DFT results

amorphous La0.31Zr0.31Y0.2Ta0.18O1.84 by r²SCAN+rVV10 (remark: a learned potential made the glass) => vibrational entropy at 300 K 2.63 k_B per atom, zero-point energy per atom 61.7 meV per atom
B11 TiAu, (1 0 0) surface plane, 5.0 Å thick film by PBEsol+DMFT => coefficient of the T-linear term in the electronic heat capacity 12.160 mJ/(mol K²)
TiNiCu2, (001) surface slab, t_film ≈ 10 Å, surface ∥ parent {001}_tet, Al replacing the outermost Cu by PBEsol+DMFT => coefficient of the T-linear term in the electronic heat capacity 5.956 mJ/(mol K²)
cubic HgTe [F-43m] by r²SCAN+rVV10 => C_v(50 K) 30.8 J/(mol K), C_v(100 K) 43.0 J/(mol K), C_v(200 K) 48.0 J/(mol K), C_v(298 K) 49.0 J/(mol K), C_v(600 K) 49.6 J/(mol K), C_v(1000 K) 49.8 J/(mol K); vs expt.: heat capacity 53.8 J/(mol K) (300 K)
HfAl2 [P63/mmc] by a learned potential, harmonic, on a structure that the potential relaxed and DFT didn't => edge ratio ν_high/ν_low of the lowest-lying vibrational band gap predicted by an ML potential (1 for a gapless spectrum) 1.08, vibrational zero-point energy calculated with a machine learning force field 41.9 meV per atom, vibrational entropy at 298 K from a machine-learning potential 82.2 J/(mol K)
CaCuP4O12 [C2/c] by r2SCAN => C_v(50 K) 49 J/(mol K), C_v(100 K) 117 J/(mol K), C_v(200 K) 221 J/(mol K), C_v(298 K) 286 J/(mol K), C_v(600 K) 382 J/(mol K), C_v(1000 K) 421 J/(mol K)
CaFeGaO4 [Cmcm] by r²SCAN+U => vibrational entropy S_vib at T = 50 K 7.7 J/(mol K), vibrational entropy S_vib at T = 100 K 31.5 J/(mol K), vibrational entropy S_vib at T = 200 K 86.8 J/(mol K), vibrational entropy S_vib at T = 298 K 135.1 J/(mol K), vibrational entropy S_vib at T = 600 K 240.1 J/(mol K), vibrational entropy S_vib at T = 1000 K 324.8 J/(mol K)
MgNi4As2 [P42/mnm] by PBEsol+DMFT => coefficient of the T-linear term in the electronic heat capacity 12.866 mJ/(mol K²)
SrIrPd2Al4 [R-3m] by r2SCAN => energy above the hull (EAH) 77 meV per atom, energy of cohesion 4.69 eV per atom, density of states at the Fermi level 0.46 per eV per atom, Sommerfeld constant without mass enhancement 8.64 mJ/(mol K²), ρ 6.65 g/cm³, E_form (SOC) -0.742 eV per atom
Pd3TeS3Se2 [Cm] by PBEsol+DMFT => coefficient of the T-linear term in the electronic heat capacity 9.729 mJ/(mol K²)
Zn2Ga4Al3 [P3m1] by r2SCAN => energy above the hull (EAH) 123 meV per atom, energy of cohesion 2.66 eV per atom, density of states at the Fermi level 0.35 per eV per atom, Sommerfeld constant without mass enhancement 7.56 mJ/(mol K²), ρ 5.45 g/cm³
CrCoSi2 [P21] by r2SCAN => energy above the hull (EAH) 91 meV per atom, energy of cohesion 4.66 eV per atom, density of states at the Fermi level 0.42 per eV per atom, Sommerfeld constant without mass enhancement 3.92 mJ/(mol K²), ρ 6.14 g/cm³
Sc6Ni2Au [Immm] by r2SCAN => energy above the hull (EAH) 22 meV per atom, energy of cohesion 4.54 eV per atom, density of states at the Fermi level 1.03 per eV per atom, Sommerfeld constant without mass enhancement 21.87 mJ/(mol K²), ρ 5.53 g/cm³, E_form (SOC) -0.454 eV per atom
Pt5Ge [C2/m] by r2SCAN => energy above the hull (EAH) 102 meV per atom, energy of cohesion 5.49 eV per atom, density of states at the Fermi level 0.66 per eV per atom, Sommerfeld constant without mass enhancement 9.36 mJ/(mol K²), ρ 18.91 g/cm³, E_form (SOC) -0.092 eV per atom
TaMo3 [P2/m] by PBEsol+DMFT => coefficient of the T-linear term in the electronic heat capacity 4.028 mJ/(mol K²)
FeCo3 [Pm-3m] by r²SCAN, quasi-harmonic to first order, at constant pressure, with the electrons' part, if any => heat capacity at constant pressure at 300 K (r2SCAN) 95.2 J/(mol K)
ThIrIn5 [P4/mmm] by r2SCAN => energy above the hull (EAH) 0.0 meV per atom, energy of cohesion 4.03 eV per atom, density of states at the Fermi level 0.53 per eV per atom, Sommerfeld constant without mass enhancement 8.68 mJ/(mol K²), ρ 9.91 g/cm³, E_form (SOC) -0.445 eV per atom
Sc2CoRuC4 [P-4m2] by PBEsol+DMFT => coefficient of the T-linear term in the electronic heat capacity 14.512 mJ/(mol K²)
Ba4Sb2O [I4mm] by r²SCAN+rVV10 => vibrational entropy S_vib at T = 50 K 65.8 J/(mol K), vibrational entropy S_vib at T = 100 K 151.2 J/(mol K), vibrational entropy S_vib at T = 200 K 258.3 J/(mol K), vibrational entropy S_vib at T = 298 K 324.8 J/(mol K), vibrational entropy S_vib at T = 600 K 445.2 J/(mol K), vibrational entropy S_vib at T = 1000 K 534.1 J/(mol K)
Cu3As [Pm-3m] by r2SCAN => energy above the hull (EAH) 46 meV per atom, energy of cohesion 3.60 eV per atom, density of states at the Fermi level 0.28 per eV per atom, Sommerfeld constant without mass enhancement 2.64 mJ/(mol K²), ρ 8.66 g/cm³; vs expt.: Cu3As (domeykite, I-43d): density 7.86 g/cm³ (calculated from X-ray cell)
Sc3Ni8Ag [R3m] by r²SCAN, quasi-harmonic to first order, at constant pressure, with the electrons' part, if any => heat capacity at constant pressure at 300 K (r2SCAN) 289 J/(mol K)
Ba2AlTaO6 [P4/mmm] by PBEsol => lowest ω_opt(Γ) (< 0 if imaginary) 106.4 cm⁻¹, mean coefficient of linear thermal expansion at T = 300 K 8.829 ppm/°C, Grüneisen parameter at 300 K 1.723, isobaric heat capacity at 300 K 203.8 J/(mol K), third-law entropy at 298.15 K 215.6 J/(mol K)
La2TaN3 [C2/c] by r2SCAN => energy above the hull (EAH) 9 meV per atom, energy of cohesion 6.54 eV per atom, density of states at the Fermi level 0.15 per eV per atom, Sommerfeld constant without mass enhancement 2.16 mJ/(mol K²), ρ 8.35 g/cm³, E_form (SOC) -1.512 eV per atom
V5FeIr4 [P4/mmm] by r2SCAN => energy above the hull (EAH) 107 meV per atom, energy of cohesion 6.08 eV per atom, density of states at the Fermi level 0.88 per eV per atom, Sommerfeld constant without mass enhancement 20.7 mJ/(mol K²), ρ 13.4 g/cm³, E_form (SOC) -0.431 eV per atom